Calculated properties

1. ordered CaNi$_{2}$Ge$_{1.5}$Si$_{0.5}$ (P-4m2): DFT (r2SCAN) shear modulus 46.5 GPa, Young's modulus 122 GPa, Poisson ratio 0.31, density 5.90 g/cm³, hydrostatic bulk modulus 109 GPa, universal anisotropy index 0.70